rhombohedral In₂SnBr₆ (R3, #146)
functional: r²SCAN+rVV10
V_zz(Sn): -8.10 ×10²¹ V/m²
EFG asymmetry parameter η at the Sn site: 0.00

olivine Mg₂GeO₄, point defect Cl_O, 8d site (0.16, 0.52, 0.27)
functional: r²SCAN with HSE06 band edges
(1−/1+) CTL above the VBM: 4.51 eV

TiNb(PO4)3 (R3c), electrons
functional: HSE06+SOC
remark: The electrons are so heavy that they may hop rather than move in bands, which the calculation assumes
peak τ-scaled power factor σS²/τ at 300 K: 8.0 ×10¹⁰ W/(m K² s)
peak τ-scaled power factor σS²/τ at 600 K: 9.3 ×10¹⁰ W/(m K² s)
peak τ-scaled power factor σS²/τ at 900 K: 9.4 ×10¹⁰ W/(m K² s)

monoclinic La₂YAg (C2/m, #12), point defect Agᵢ×, 32-atom simulation cell
functional: DFT (PBEsol)
density of states N(E) averaged over approximately E_F ± 0.4 eV: 1.099 states/eV per atom

orthorhombic PbNi(SeO₃)₂ (Cmc2₁, #36)
functional: HSE06 hybrid DFT
computed direct band gap: 4.85 eV
computed E_gap with SO coupling: 4.57 eV

tetragonal SrAg₆As₂ (P4/mmm, #123)
functional: r2SCAN meta-GGA
Ag–As nearest-neighbor distance: 2.70 Å
shortest Ag–Ag bond length: 2.89 Å
Sr–As nearest-neighbor distance: 3.31 Å

Be2PtS3 (P-4m2)
functional: HSE06 hybrid DFT
computed direct band gap: 2.64 eV
computed E_gap with SO coupling: 2.30 eV
crystallographic density D_x: 5.43 g/cm³
formation energy ΔE_cp relative to the most competing phases: 23 meV per atom

tetragonal LiAgSO₄ (I4̄, #82)
functional: r²SCAN+SOC
valence-band spin-splitting energy: 27 meV
valence-band spin-splitting coefficient α: 0.09 eV Å
spin splitting of the conduction band: 0.00 meV

monoclinic PdAu₂Ga₈ (C2/m, #12)
functional: r2SCAN meta-GGA
ε_1 at 633 nm: -24
optical dielectric constant (imaginary part, 633 nm): 24

Sr3B2S6 (C2/c), Si on B's site, in the growth that favours it most
functional: r²SCAN with HSE06 band edges
formation energy at the VBM for charge state +1: 0.09 eV
formation energy at the VBM for charge state 0: 1.87 eV
formation energy at the VBM for charge state -1: 4.10 eV

olivine-type Ca₂SiS₄, (100) slab, Ca-terminated, with 2 S beneath, from the bulk band edges
functional: r2SCAN meta-GGA
surface electron affinity: 3.1 eV

triclinic C₁₀H₁₆F₆N₁₀O₂Si (P1̄, #2)
functional: r²SCAN+rVV10 shifted to the HSE06 gap
direct-transition absorption onset at α = 1 × 10⁴ cm⁻¹: 4.60 eV
computed onset energy in excess of the band gap E_g: 0.06 eV
direct-transition absorption onset at α = 10 × 10⁴ cm⁻¹: 4.60 eV
α_direct at λ = 589 nm: 0.00 per μm
maximum theoretical PV efficiency for a 0.5-micrometer-thick absorber (direct absorption only): 0.0 %